Calculated properties

1. Li2BN2 in I4/mmm: PBE total spin moment 1.0 μB/formula unit
2. BaCdPF in P4/nmm: HSE06+D3 total spin moment 0.00 μB/formula unit
3. Cs4Sn2Te7 in C2/c: r²SCAN+rVV10 total spin moment 0.00 μB/formula unit
4. inverse spinel zinc orthostannate in P4122: r²SCAN+rVV10 total spin moment 0.00 μB/formula unit
5. NdCu2Sn2 in P4/nmm: r2SCAN (remark: 4f moments left out) total spin moment 0.00 μB/formula unit
6. Ta2CoAl4 in Cm: HSE06 (remark: another spin order may be lower) total spin moment 1.83 μB/formula unit
7. Ti3Al2 in R-3m: PBEsol total spin moment 0.79 μB/formula unit
8. HfSn in P213: PBEsol total spin moment 0.00 μB/formula unit
9. ZrW2O8 in P213: r2SCAN total spin moment 0.00 μB/formula unit
10. Sr2AgZn2P3 in P63/mmc: r2SCAN total spin moment 0.00 μB/formula unit
11. Mg2Sc2Co in I4/mmm: HISS (remark: other calculations of this phase find no net moment) total spin moment 1.15 μB/formula unit
12. ZrVSe2Te2 in P3m1: rSCAN (remark: another spin order may be lower) total spin moment 1.19 μB/formula unit
13. HfTi2Cr2N5 in R3m: HSE06 (remark: another spin order may be lower) total spin moment 5.31 μB/formula unit
14. SrYAu in P4/nmm: r2SCAN total spin moment 0.42 μB/formula unit
15. Ca7Mg4CdO12 in P3m1: PBE0 total spin moment 0.00 μB/formula unit
16. potassium manganese chloride in P4/mbm: PBEsol (remark: not the ground state) total spin moment 5.0 μB/formula unit
17. Sr2ZrRuO6 in I4/m: PBEsol (remark: another spin order may be lower) total spin moment 2.0 μB/formula unit
18. RbNb4O10 in C2/m: r2SCAN (remark: the magnetic order is undecided) total spin moment 0.85 μB/formula unit
19. LaCu4Al6 in P-6m2: r2SCAN total spin moment 0.00 μB/formula unit
20. CuAgCr2Sn2Se8 in Imm2: PBEsol (remark: another spin order may be lower) total spin moment 5.87 μB/formula unit
21. VInO3 in R3c: PBEsol total spin moment 1.97 μB/formula unit
22. CsCaCrF6 in Imma: r²SCAN+U total spin moment 0.00 μB/formula unit
23. Mn2Tl2O5 in Cmc21: r2SCAN total spin moment 0.04 μB/formula unit
24. BaFe2Se3 in Pnma: vdW-DF3-opt2 (remark: in its own antiferromagnetic order) total spin moment 0.00 μB/formula unit
25. UFeSn in P-62m: TM (remark: doubtful; another spin order may be lower) total spin moment 1.23 μB/formula unit
26. Mn3Fe3Pb2 in P-6m2: r2SCAN (remark: another spin order may be lower) total spin moment 16.32 μB/formula unit
27. Sc3Se in Cmcm: r2SCAN total spin moment 0.00 μB/formula unit
28. Heusler Cu2ZrAl: PBE total spin moment 0.00 μB/formula unit
29. diaboleite (H4Pb2CuO4Cl2): PBEsol (remark: other calculations of this phase find no net moment) total spin moment 1.00 μB/formula unit
30. 2H delafossite copper gallium oxide: r²SCAN+U total spin moment 0.00 μB/formula unit
31. rhombohedral antimony triiodide: r²SCAN+rVV10 total spin moment 0.00 μB/formula unit
32. MnPtCuNi5 in Pmmm: LDA (remark: another spin order may be lower) total spin moment 5.42 μB/formula unit